{"formula": "3R-ZrCl₂", "sg": "R3m", "xc": "revTPSS", "remark": "it relaxed far from the starting structure", "cell volume V (hexagonal axes, 9 atoms) [Å³]": 242.5}
{"formula": "Ba2O(O2)", "sg": "I41/amd", "xc": "DFT (r2SCAN)", "cell volume V [Å³]": 369.4, "number of atoms in the cell": 20}
{"formula": "PtSn2", "sg": "I4/mcm", "xc": "DFT (r2SCAN)", "cell volume V (12 atoms) [Å³]": 253.4}
{"formula": "IrSb₃", "sg": "Im3̄", "xc": "AM05", "cell volume V [Å³]": 796.1, "number of atoms in the cell": 32}
{"formula": "DyO(NO₃)", "sg": "Aem2", "xc": "hybrid DFT (HSE06)", "cell volume V [Å³]": 337.0, "number of formula units Z": 4}
{"formula": "Mg₃ZnSe₄", "sg": "Pm3̄m", "xc": "SevenNet-l3i5 (machine-learned potential)", "cell volume V [Å³]": 164.4, "number of formula units Z": 1}
{"formula": "Zn₄S₂SeTe", "sg": "Pmm2", "xc": "Stillinger-Weber (force field)", "cell volume V [Å³]": 182.8, "number of formula units Z": 1}
{"formula": "Hf2SiNi4Ge4", "sg": "Immm", "xc": "HISS", "cell volume V (22 atoms) [Å³]": 320.1}
{"formula": "scheelite-type ZrGeO₄", "xc": "DFT-PBE", "cell volume V [Å³]": 258.8, "number of formula units Z": 4}
{"formula": "Sr₃In₄Ge₂", "sg": "C2/m", "xc": "DFT (r2SCAN)", "cell volume V (18 atoms) [Å³]": 513.8, "volume per atom [Å³]": 28.55}
{"formula": "Nb2TiMo", "sg": "Fm-3m", "xc": "optB86b-vdW", "cell volume V [Å³]": 267.7, "number of formula units Z": 4, "volume per atom [Å³]": 16.73}
{"formula": "MnPdCoCu₅", "sg": "Pmm2", "xc": "PET-OMat-S (machine-learned potential)", "cell volume V [Å³]": 99.24, "number of atoms in the cell": 8}
{"formula": "LiAgHgSnS₃Te", "sg": "P1", "xc": "PET-OMAD-S+D3(BJ) (machine-learned potential)", "cell volume V [Å³]": 190.7, "number of atoms in the cell": 8}
{"formula": "CoAlGe", "sg": "P4/nmm", "xc": "DFT (r2SCAN)", "cell volume V [Å³]": 84.38, "number of formula units Z": 2}
{"formula": "CrFeN2", "sg": "P-4m2", "xc": "DFT-PBEsol", "cell volume V (Z = 1) [Å³]": 38.10}
{"formula": "SmRu2Ge2", "sg": "I4/mmm", "xc": "DFT (r2SCAN)", "cell volume V (Z = 2) [Å³]": 179.8}
{"formula": "Rb₂GaB₅O₁₀·4H₂O", "sg": "C222₁", "xc": "DFT (r2SCAN)", "cell volume V (Z = 4) [Å³]": 1382, "volume per atom [Å³]": 11.52}
{"formula": "TlBO2", "sg": "P21", "xc": "r2SCAN+rVV10", "cell volume V (8 atoms) [Å³]": 129.9}
{"formula": "TiNbSi4", "sg": "F222", "xc": "PET-OMAD-S (machine-learned potential)", "cell volume V [Å³]": 339.0, "number of formula units Z": 4}
{"formula": "Na₂ThBr₃Cl₃", "sg": "P31m", "xc": "r2SCAN+D3(BJ)", "cell volume V [Å³]": 275.5, "number of formula units Z": 1, "volume per atom [Å³]": 30.61}
{"formula": "NbW₂S₄Se₂", "sg": "Cm", "xc": "PBE+D3(BJ)", "cell volume V [Å³]": 331.0, "number of formula units Z": 2, "volume per atom [Å³]": 18.39}
{"formula": "Pr6N3S4Br", "sg": "Pnma", "xc": "DFT (r2SCAN)", "cell volume V [Å³]": 1301, "number of atoms in the cell": 56, "volume per atom [Å³]": 23.24}
{"formula": "PbHgSSe", "sg": "R3m", "xc": "MACE-MPA-0 (machine-learned potential)", "cell volume V (hexagonal axes) [Å³]": 402.1, "number of formula units Z": 3}
{"formula": "TaNbWC₃", "sg": "P6̄2c", "xc": "PET-OMat-S (machine-learned potential)", "cell volume V (Z = 2) [Å³]": 142.7}